Computed values

SbNO (space group P4̄) was studied in PBEsol, where its unit cell volume (12 atoms) equals 225.3 Å³ and its volume per atom equals 18.77 Å³. CaMg7Si8O24 (space group P1) was studied in r2SCAN, where its unit-cell volume equals 426.8 Å³ and its number of atoms in the cell equals 40.